Calculated properties

La4Sn2O (lanthanum tin oxide) (I4/mmm)
functional: r²SCAN
unit cell volume (14 atoms): 420.7 Å³
volume per atom: 30.05 Å³

intermetallic W4Nb3 (R-3m)
functional: mBEEF
volume of the unit cell (hexagonal axes): 340.4 Å³
number of atoms in the cell: 21
volume per atom: 16.21 Å³

AgCdI3 (silver cadmium iodide) (C2/m)
functional: DFT-LDA
unit cell volume: 663.0 Å³
number of atoms in the cell: 20

Rb3TiF6 (rubidium titanium fluoride) (P-1)
functional: r2SCAN+U
cell volume V (Z = 1): 188.3 Å³

silicon carbide (SiC) (P63/mmc)
functional: PW91
cell volume V (Z = 2): 34.68 Å³
volume per atom: 8.671 Å³

PbYInCl6 (lead yttrium indium chloride) (P-31c)
functional: r2SCAN+rVV10
cell volume V: 576.9 Å³
number of atoms in the cell: 18

CoNi2Sn8 (P-1)
functional: GGA-PBEsol
volume of the unit cell: 234.6 Å³
number of formula units Z: 1

AlB4Sb5 (R3m)
functional: PET-MAD-S 1.6 (machine-learned potential)
unit cell volume (hexagonal axes): 599.7 Å³
number of formula units Z: 3
volume per atom: 19.99 Å³

MgSb4Se7 (P-3m1)
functional: r²SCAN
volume of the unit cell (12 atoms): 325.2 Å³

intermetallic LaNi4Ga (P-6m2)
functional: MACE-MPA-0 (machine-learned potential)
cell volume V: 89.83 Å³
number of atoms in the cell: 6
volume per atom: 14.97 Å³

intermetallic Fe2Zn11 (I-43m)
functional: r²SCAN
unit-cell volume: 707.7 Å³
number of formula units Z: 4

Rb2LiHgBr5 (Cmc21)
functional: r2SCAN+rVV10
unit-cell volume: 1148 Å³
number of formula units Z: 4

AlGe2TaO6 (Fm-3m)
functional: DFT-LDA
unit cell volume: 439.2 Å³
number of formula units Z: 4
volume per atom: 10.98 Å³

In3GaO6 (indium gallium oxide) (R3)
functional: r²SCAN
unit cell volume (hexagonal axes): 356.7 Å³
number of formula units Z: 3

HfTi3SiC2 (Cmcm)
functional: r²SCAN
volume of the conventional unit cell: 374.7 Å³
number of formula units Z: 4

In2Se2S (I41md)
functional: HSEsol
conventional cell volume: 659.6 Å³
number of atoms in the cell: 20
volume per atom: 32.98 Å³

Pd2SnGe (Pmn21)
functional: PET-OMat-S (machine-learned potential)
unit-cell volume: 145.7 Å³
number of formula units Z: 2
volume per atom: 18.22 Å³

intermetallic MgY2Ag (P4/mmm)
functional: GGA-PBEsol
unit-cell volume (4 atoms): 97.82 Å³
volume per atom: 24.45 Å³

intermetallic Rh5Ni (P4/mmm)
functional: r2SCAN-L
unit-cell volume: 81.08 Å³
number of atoms in the cell: 6

SrHf4N6 (Cmcm)
functional: r²SCAN
volume of the unit cell (44 atoms): 573.8 Å³
volume per atom: 13.04 Å³

intermetallic Mg2HgIn2Ga (Pm)
functional: GGA-PBEsol
conventional cell volume (Z = 2): 261.4 Å³

Eu3Rh8B6 (europium rhodium boride) (Fmmm)
functional: r²SCAN
conventional cell volume: 932.3 Å³
number of formula units Z: 4
volume per atom: 13.71 Å³

Ca2SeAt2 (R-3m)
functional: r2SCAN+rVV10
volume of the conventional unit cell (hexagonal axes, Z = 3): 528.6 Å³
volume per atom: 35.24 Å³

Pt2CoRu5Al8 (I4/mmm)
functional: r²SCAN
cell volume: 424.0 Å³
number of atoms in the cell: 32
volume per atom: 13.25 Å³

matlockite-type BaFCl
functional: r²SCAN
volume of the unit cell (6 atoms): 139.9 Å³
volume per atom: 23.32 Å³

Mg2Cd8S6TeSe3 (Pm)
functional: HSE
volume of the unit cell: 539.7 Å³
number of formula units Z: 1

In3GaP3Sb (Cm)
functional: r²SCAN
unit cell volume: 422.2 Å³
number of formula units Z: 2

RbCsAg2Au2P2 (C2)
functional: r2SCAN+D3(BJ)-ATM
cell volume (16 atoms): 503.8 Å³

ZnO (P42/mnm)
functional: GGA-PBE
volume of the unit cell (Z = 4): 104.4 Å³

AlB2-type titanium diboride (P6/mmm)
functional: PET-OMat-S (machine-learned potential)
conventional cell volume: 25.71 Å³
number of atoms in the cell: 3
volume per atom: 8.570 Å³

Y6Sc2O (Fm-3m)
functional: MACE-MPA-0 (machine-learned potential)
unit cell volume (36 atoms): 963.9 Å³

RbPa3O8 (R-3m)
functional: r2SCAN+rVV10
volume of the conventional unit cell (hexagonal axes): 538.6 Å³
number of atoms in the cell: 36